Q: What does SCAN give for perovskite PrScO3?
A: The formation energy per atom is -3.8 eV per atom.

Q: What does DFT-r2SCAN give for YZnIn6 [P4/mmm, no. 123]?
A: The Fermi-level DOS projected onto Y 4d orbitals (per eV per Y atom) is 0.97, the Fermi-level DOS projected onto Zn 3d orbitals (per eV per Zn atom) is 0.009, the Fermi-level DOS projected onto In 5s orbitals (per eV per In atom) is 0.085 and the Fermi-level DOS projected onto In 5p orbitals (per eV per In atom) is 0.32.

Q: What does r2SCAN + SOC give for TeS2O8 [C2/m, no. 12]?
A: The bandgap (r2SCAN, SOC included) is 2.21 eV.

Task: estimate the DFT-r2SCAN result for YbNbO4 [C2/c].
Answer: ⟨V_Bader⟩(Yb) 11.6 Å³, ⟨V_Bader⟩(Nb) 9.5 Å³ and ⟨V_Bader⟩(O) 12.6 Å³

Q: What does r2SCAN + SOC give for mobile holes (h⁺) in AgIn(SeO4)2 [C2/m, no. 12] (remark: The undoped crystal's own electrons and holes change the coefficient by 10 μV/K or more up to 10¹⁸ per cm³ at 900 K, and the second set's often at heavier doping and lower temperature too. Those values hang on the gap, and on giving electrons and holes the same relaxation time. r2SCAN usually makes a gap too narrow. HSE06 gives these bands a gap of 2.76 eV; The holes are so heavy that they may hop rather than move in bands, which the calculation assumes)?
A: The Seebeck coefficient S at T = 900 K and doping concentration 1e+18 cm⁻³ is 745 μV/K, the Seebeck coefficient S at T = 900 K and doping concentration 1e+19 cm⁻³ is 616 μV/K, the Seebeck coefficient S at T = 900 K and doping concentration 1e+20 cm⁻³ is 418 μV/K and the Seebeck coefficient S at T = 900 K and doping concentration 1e+21 cm⁻³ is 216 μV/K.

Task: estimate the DFT-r2SCAN result for Li2Cu2HfS4 [C2/m, no. 12].
Answer: electron m* (∥ b) 0.25 mₑ, electron effective mass along the c axis 0.52 mₑ and electron effective mass perpendicular to the bc plane 5.4 mₑ

Q: What does DFT-r2SCAN give for NiPd5Zn6 [Cmmm, no. 65]?
A: The real permittivity ε′ at 633 nm is -7.3 and the imaginary permittivity ε″ at 633 nm is 12.

Task: estimate the DFT-r2SCAN result for B19 AuCd [Pmma].
Answer: mass density 13.65 g cm⁻³, cohesive energy of the solid 2.46 eV per atom and DOS(EF) 0.252 per eV per atom
In the lab, AuCd (trigonal, P31m) shows a density of 14.02 g/cm³ (298 K, X-ray density, X-ray diffraction).

Q: What does r2SCAN + SOC give for Zn2Sn2SbAs3 [C2, no. 5] (remark: The undoped crystal's own electrons and holes change the coefficient by 10 μV/K or more up to 10¹⁸ per cm³ at 300 K, up to 10¹⁹ at 600 K and up to 10¹⁹ at 900 K, and the second set's often at heavier doping and lower temperature too. Those values, of which some even have their sign reversed, hang on the gap, and on giving electrons and holes the same relaxation time. r2SCAN usually makes a gap too narrow. HSE06 gives these bands a gap of 0.46 eV)?
A: The Seebeck coefficient α (undoped, direction of maximum σ, T = 300 K) is -100 μV/K, the Seebeck coefficient α (undoped, direction of maximum σ, T = 600 K) is -72 μV/K, the Seebeck coefficient α (undoped, direction of maximum σ, T = 900 K) is -73 μV/K, the 300 K undoped thermopower along the axis of second-highest σ is -152 μV/K, the 600 K undoped thermopower along the axis of second-highest σ is -102 μV/K and the 900 K undoped thermopower along the axis of second-highest σ is -103 μV/K.

Q: What does DFT-r2SCAN give for SrMgAl4 [P6/mmm]?
A: The reflectance at 450 nm is 67 %, the reflectance at 550 nm is 66 %, the reflectance at 633 nm is 65 % and the reflectance at 650 nm is 64 %.

Q: What does r2SCAN+U give for SrMo3O6(PO4)2 [P21/m]?
A: The √⟨u_a²⟩ of Sr at 298 K is 0.089 Å, the √⟨u_b²⟩ of Sr at 298 K is 0.124 Å, the root mean square atomic displacement (Sr, ∥ c, 298 K) is 0.086 Å, the √⟨u_a²⟩ of Mo at 298 K is 0.076 Å, the √⟨u_b²⟩ of Mo at 298 K is 0.074 Å and the root mean square atomic displacement (Mo, ∥ c, 298 K) is 0.071 Å.

Q: What does DFT-r2SCAN give for NaVWO6 [Cm, no. 8]?
A: The electron density-of-states effective mass is 24 mₑ, the electron effective density of states (Nc) at 300 K is 2.9e+21 per cm³, the energy separation to the next conduction band is 0.60 eV, the effective mass of a hole (m*h) is 6.1 mₑ, the valence-band density-of-states effective mass is 13 mₑ and the NV (300 K) is 1.2e+21 per cm³.

Task: estimate the DFT-r2SCAN result for Na2Ti6O13 [C2/m, no. 12].
Answer: specific heat at constant volume at 298 K 0.730 J/(g K)

Task: estimate the DFT-r2SCAN result for La2Co4Ge3P [P4mm, no. 99].
Answer: Fermi-level DOS projected onto La 5d orbitals (per eV per La atom) 0.65, Fermi-level DOS projected onto La 4f orbitals (per eV per La atom) 0.079, Fermi-level DOS projected onto Co 3d orbitals (per eV per Co atom) 0.73, Fermi-level DOS projected onto Ge 4s orbitals (per eV per Ge atom) 0.036, Fermi-level DOS projected onto Ge 4p orbitals (per eV per Ge atom) 0.30 and Fermi-level DOS projected onto P 3p orbitals (per eV per P atom) 0.19

Task: estimate the r2SCAN+rVV10 result for W3MoSe6S2 [P3m1] (at 600 K).
Answer: lattice component of thermal conductivity (κl) 23 W/(m K), phonon thermal conductivity of the isotopically pure crystal 25 W/(m K), lattice thermal conductivity κL for 100 nm grains 12 W/(m K), phononic thermal diffusivity 11 mm²/s, CV 2.02 MJ/(m³ K) and heat-capacity-weighted anharmonic phonon linewidth as a percentage of frequency 0.48

Q: What does DFT-r2SCAN give for Pr4NS3Cl3 [P63mc, no. 186] (remark: 4f levels left out)?
A: The energy above the ground-state hull is 0.0 meV per atom and the mass density is 4.87 g cm⁻³.

Q: What does r2SCAN with HSE06 band edges give for Mg incorporated on the Li sublattice (MgLi) in LiPrO2 [P21/c, no. 14] (in the growth that favours it most)?
A: The energy of formation for net charge +1 with the electron chemical potential at the VBM is -3.06 eV.

Task: estimate the r2SCAN+U result for double perovskite NaHoNiWO6 (at 600 K).
Answer: lattice thermal conductivity along the a axis within a single 100 nm grain 2.0 W/(m K), lattice thermal conductivity along the b axis within a single 100 nm grain 2.2 W/(m K) and lattice thermal conductivity κL of an individual 100 nm crystallite along the c axis 1.6 W/(m K)

Q: What does DFT-r2SCAN give for CaRhAl4Si2 [P4/mmm, no. 123]?
A: The formation energy per atom is -0.6 eV per atom.

Task: estimate the r2SCAN + SOC result for ScNb2Fe9 [R-3m].
Answer: magnetic hardness parameter κ 0.53, theoretical (BH)_max 336 kJ/m³ and total spin magnetisation (μ₀M_spin) 1.30 T

Task: estimate the DFT-r2SCAN result for TlClO4 [Pnma, no. 62].
Answer: number of 6s electrons per thallium atom in filled states 2.0, occupied Tl 6s band center relative to the valence band maximum -1.73 eV, number of 6p electrons per thallium atom in filled states 0.4, occupied Tl 6p band center relative to the valence band maximum -4.68 eV, number of 3p electrons per chlorine atom in filled states 1.4 and occupied Cl 3p band center relative to the valence band maximum -7.33 eV

Q: What does r2SCAN shifted to the HSE06 gap give for Li5ReN4 [Pmmn]?
A: The direct absorption onset at α = 1 μm⁻¹ is 4.30 eV, the calculated absorption onset relative to the band gap is 0.22 eV, the direct absorption onset at α = 10 μm⁻¹ is 4.48 eV, the linear absorption coefficient (direct transitions, 589 nm) is 0.00 per μm and the ideal solar cell efficiency η (thickness L = 0.5 μm, direct absorption) is 0.0 %.

Q: What does DFT-r2SCAN give for Ru on Ge's site in amorphous GeO2 (mean over sites, Fermi level at the valence band's top, against hcp Ru and Ge) (remark: the same calculation in HSE06 failed its lab check; a learned potential made the glass)?
A: The formation energy E^f[X^q] at q = +2 is 1.92 eV, the formation energy E^f[X^q] at q = +1 is 2.23 eV, the formation energy E^f[X^q] at q = 0 is 3.88 eV, the formation energy E^f[X^q] at q = -1 is 7.11 eV and the formation energy E^f[X^q] at q = -2 is 11.62 eV.

Q: What does r2SCAN+U give for the (1 0 0) face of AlVO3 [P-1, no. 2] (O-terminated, with O and AlV beneath, from the bulk band edges)?
A: The E_vac − E_CBM is 3.5 eV.